Calculated properties

compound; space group; method; result
TiTaW4; Cmmm; r2SCAN; "interband ε2 (0.5 eV) 47; interband ε2 (0.75 eV) 34; interband ε2 (1 eV) 37; interband ε2 (1.25 eV) 39; interband ε2 (1.5 eV) 30; interband ε2 (2 eV) 24"
LiGa₃As₂Se₂; P4̄m2, no. 115; r2SCAN+rVV10; volume 22.7 Å³ per atom